First-principles data

Pr-Au-In compound PrAuIn (P-62m) by r²SCAN => superconducting transition temperature for μ* = 0.10 without 4f moments 0.19 K, superconducting transition temperature for μ* = 0.16 without 4f moments 0.00 K